1. Ca1 Ir1 Mg3 (P2_1/m): r2SCAN calculated energy gap including spin-orbit interaction 0.00 eV
2. La3LuPt4Sn2 (Amm2): SOGGA N(E) within ~0.2 eV of EF 0.547 states/eV per atom
3. Hf1 Pd1 Pt1 Rh1 (Pmmm): r2SCAN 400–700 nm absorption cross section per volume of a sphere in water in the small-particle limit 7.3 μm²/μm³, 700–1350 nm absorption cross section per volume of a sphere in water in the small-particle limit 4.8 μm²/μm³
4. Ba1 Cu1 Sc1 Se1 Te2 (Cmc2_1): PBEsol E_f -1.26 eV per atom